Calculated properties

compound, space group, case, functional, electron deformation potential [eV]
GaHRbSb, "P3m1, no. 156", "temperature: 300, bands: hse06, carriers: electrons, doping: 19", "strained cells' levels (r²SCAN, without spin-orbit coupling)", 6.4